crystal	symmetry	case	method	remark	result	measured
W2RuNi	Pmm2, no. 25	uniaxial strain ε = -1% along [001]	PBEsol	-	lowest optical phonon at the zone centre (negative if imaginary) 76.75 cm⁻¹	-
W2NCl8	P-1, no. 2	-	r²SCAN+U+rVV10	-	gap slope with pressure -14.7 meV/GPa; computed gap slope with log volume 0.18 eV; computed least direct gap slope with log volume 0.07 eV; log moment slope with log volume 0.03; hydrostatic bulk modulus 12.3 GPa	-
TaWCr2	Fm-3m, no. 225	-	r2SCAN	-	interband ε2 (3 eV) 27; interband ε2 (5 eV) 16	-
CuCdAlSe3	Cm, no. 8	-	r2SCAN	-	formation energy -0.74 eV per atom	-
AgBi2VO6	R3	-	r2SCAN	-	mean Bader basin volume (Ag) 18.6 Å³; mean Bader basin volume (Bi) 18.3 Å³; mean Bader basin volume (V) 6.7 Å³; mean Bader basin volume (O) 13.0 Å³	-
trigonal Ta2C(0001) grown on orthorhombic MgB7(001)	-	-	r²SCAN+rVV10	this method failed a lab check: work of separation	work of separation 3.88 J/m²	-
Zr6O3N	R3, no. 146	-	MACE-MPA-0 (machine-learned potential)	-	bulk modulus 194 GPa	-
4Ha-TaSe2	-	-	r²SCAN+rVV10	-	rms displacement at 298 K (Ta, c) 0.088 Å; rms displacement at 298 K (Ta, perpendicular to c) 0.071 Å; rms displacement at 298 K (Se, c) 0.083 Å; rms displacement at 298 K (Se, perpendicular to c) 0.081 Å	-
rock-salt CaO	-	start: r²SCAN	GW (G0W0@r²SCAN)	-	computed band gap 6.45 eV	band gap = 7.03 eV
Hf7ZrO16	P-1, no. 2	Al_Zr	r²SCAN with HSE06 band edges	-	zero phonon line (electron capture at charge 0) 4.45 eV; relaxation energy (electron capture at charge 0) 1.24 eV; mean phonon energy (electron capture at charge 0) 51 meV; lower bound on the Huang Rhys factor (electron capture at charge 0) 24.3; classical barrier to nonradiative capture (electron capture at charge 0) 2.06 eV; emission peak if radiative (electron capture at charge 0) 3.21 eV	-
C12H9ClMnN8	P-1	-	r²SCAN+rVV10 shifted to the HSE06 gap	-	refractive index at 589 nm (at 39° from a) 1.74; refractive index at 589 nm (at 25° from b) 1.87; refractive index at 589 nm (at 55° from a) 2.39	-
SnO	Pmn2_1, no. 31	H_i, Δμ at the growth limit of lowest defect ΔH_f	r²SCAN+rVV10 with HSE06 band edges	-	formation energy with Fermi level at valence band top (charge +1) 0.13 eV; formation energy with Fermi level at valence band top (charge 0) 2.17 eV; formation energy with Fermi level at valence band top (charge -1) 3.24 eV	-
Mg2CdS3	Fdd2, no. 43	(010) surface, MgCdS2-terminated, with S beneath	r2SCAN	-	outer atoms move out from slab middle (S) 0.11 Å; outer atoms move out from slab middle (Cd) -0.40 Å; outer atoms move out from slab middle (Mg) -0.38 Å	-
LuSc2AlO6	R3, no. 146	-	PBEsol	-	mean electron effective mass 1.78 electron masses	-
NH4Fe(SO4)2·2H2O	P1, no. 1	-	r²SCAN+U+rVV10 shifted to the HSE06 gap	-	refractive index at 589 nm (at 37° from b) 1.62; refractive index at 589 nm (at 53° from b) 1.69; refractive index at 589 nm (at 37° from a) 1.72	-
Ag2CuSnS4	Fmm2, no. 42	-	HSE06	-	transverse speed of sound in a polycrystal 1.847 km/s; elastic Debye temperature 220.2 K	-
CuMnIrO6	C2/c, no. 15	-	HSE06	-	computed band gap 1.48 eV	-
hexagonal WS2(0001) grown on cubic antiperovskite Ca3PN(110)	-	-	r²SCAN+rVV10	-	work of separation 0.60 J/m²; shortest distance across 2.89 Å	-
C12H10MnN4O10	C2/c, no. 15	-	r²SCAN+rVV10	-	nearest neighbours (O–H) 1.02 Å; nearest neighbours (C–H) 1.08 Å; nearest neighbours (C–O) 1.25 Å; nearest neighbours (C–N) 1.33 Å; nearest neighbours (Mn–O) 2.13 Å	-
Mg30FeCrO32	Pmmm, no. 47	-	r²SCAN+U	-	effective density of valence states at 300 K 5.2e+20 per cm³; distance to the next valence band of its spin 1.55 eV; distance to the valence top of the other spin 2.81 eV	-
cubic Sc2O3	Ia-3, no. 206	W_i	HSE06	further charges may be stable	zero phonon line (hole capture at charge +2) 2.97 eV; relaxation energy (hole capture at charge +2) 0.82 eV; mean phonon energy (hole capture at charge +2) 73 meV; lower bound on the Huang Rhys factor (hole capture at charge +2) 11.3; classical barrier to nonradiative capture (hole capture at charge +2) 1.40 eV; emission peak if radiative (hole capture at charge +2) 2.15 eV	-
VCoIrZn	F-43m, no. 216	-	r2SCAN	-	interband ε2 (0.5 eV) 38; interband ε2 (0.75 eV) 32; interband ε2 (1 eV) 35; interband ε2 (1.25 eV) 27; interband ε2 (1.5 eV) 26; interband ε2 (2 eV) 43	-
Gd3MnAlS7	P6_3, no. 173	T/K = 600	r2SCAN	-	median free path (heat carriers) 20 nm; median speed (heat carriers) 2.3 km/s; median lifetime (heat carriers) 7.5 ps	-
Ti5CO2N2	C2/m, no. 12	-	r2SCAN	-	computed band gap 0.00 eV	-
Ge3Si	P2_1/m, no. 11	-	r2SCAN	-	formation energy 0.03 eV per atom	-
cuprite Cu2O	-	interstitial Ni (Ni_i) diffusion, singly positive, unpaired electrons: 1	RPA+ on r²SCAN's orbitals	r2SCAN's gap at that k-point is only 0.39 eV in one structure, and the RPA is unsure at small gaps; this method missed its lab check	migration barrier (in all three dimensions) 0.44 eV	-
Mg2FeTa2O8	C2/c, no. 15	-	r²SCAN+U	-	net magnetic moment 0.31 μB per atom	-
Ti3Sn	Pmmn, no. 59	-	PBEsol	-	density of states within about 0.4 eV of the Fermi level 1.115 states/eV per atom	-
Cu2ZnSnS3Se	Cc	-	optB88-vdW	-	computed band gap 0.00 eV	-
PbZn3S2Se2	Cmm2	-	DD-r²SCANH	-	computed band gap 1.86 eV	-
Cu3Al	Pnma, no. 62	-	r2SCAN	-	colour CIELAB (L*) 87; colour CIELAB (a*) 3; colour CIELAB (b*) 27; colour CIELAB (C*) 27	-
SrLaAgIn	F-43m, no. 216	-	r2SCAN	-	volume 30.4 Å³ per atom	-